First-principles data

Crystal; Symmetry; Theory; Cell length a [Å]; Lattice constant c [Å]; lab value
tetragonal NdTe₂ (neodymium ditelluride); P4/nmm; DFT-PBEsol; 4.431; 9.053; a = 4.377, c = 9.06 Å (Cu2Sb type)